Simulation summary

tetragonal copper indium telluride (I4̄2d) by r²SCAN+rVV10 → net magnetization 0.00 μB per atom
tetragonal CrFe₆Ge (P4/mmm) by r2SCAN → net magnetization 1.51 μB per atom
orthorhombic Fe₃Co₃Al₄Si₂ (Imm2) by PBEsol → net magnetization 0.00 μB per atom
rhombohedral Sn₃Se₄ (R3̄m) by optB86b-vdW → net magnetization 0.00 μB per atom
L12 Ni₃Cu by r2SCAN → net magnetization 0.43 μB per atom
cubic Y₂MnS₄ (Fd3̄m) by HSE06 → net magnetization 0.71 μB per atom
trigonal RbTlNpF₆ (P3̄1c) by r2SCAN → net magnetization 0.00 μB per atom
orthorhombic MgCo₅Zn₇ (Imm2) by r2SCAN → net magnetization 0.55 μB per atom